Calculated properties

AuAgBr<sub>2</sub> in C2/m, #12 by r2SCAN+rVV10 -> monolayer EA 4.00 eV, geometric thickness of one layer (without vdW radii) 3.98 Å, basal spacing of the crystal 6.22 Å, d<sub>min</sub> (interlayer, atom to atom) 3.65 Å
RhSbS<sub>4</sub> in C2/m, #12 by r2SCAN+rVV10 -> monolayer EA 4.96 eV, geometric thickness of one layer (without vdW radii) 2.81 Å, relaxation strain of the exfoliated layer -0.2 %, basal spacing of the crystal 5.67 Å, d<sub>min</sub> (interlayer, atom to atom) 3.60 Å
AgSbI in P-1, #2 by r2SCAN+rVV10 -> monolayer EA 4.86 eV, geometric thickness of one layer (without vdW radii) 4.07 Å, basal spacing of the crystal 6.21 Å, d<sub>min</sub> (interlayer, atom to atom) 3.92 Å
Ca[B(OH)4]2 in P-1 by r2SCAN+rVV10 -> monolayer EA 1.45 eV, geometric thickness of one layer (without vdW radii) 6.25 Å, basal spacing of the crystal 6.10 Å, d<sub>min</sub> (interlayer, atom to atom) 1.70 Å
MgSrSbBr in R-3m, #166 by r2SCAN+rVV10 -> monolayer EA 3.20 eV, geometric thickness of one layer (without vdW radii) 10.87 Å, relaxation strain of the exfoliated layer -1.1 %, basal spacing of the crystal 13.18 Å, d<sub>min</sub> (interlayer, atom to atom) 3.72 Å